First-principles data

Q: What does r2SCAN+rVV10 give for Mn2TaTe6 (C2/m)?
A: The unit cell volume is 490.3 Å³, the number of formula units Z is 2 and the volume per atom is 27.24 Å³.

Task: estimate the DFT-r2SCAN result for CoAu<sub>6</sub>Al (P4/mmm) (remark: not the ground state).
Answer: unit cell volume 131.6 Å³ and number of formula units Z 1